HfNb3C4 [Pm-3m]
functional: r2SCAN
ε_2 at 3 eV excluding the intraband (Drude) term: 9.9
ε_2 at 5 eV excluding the intraband (Drude) term: 12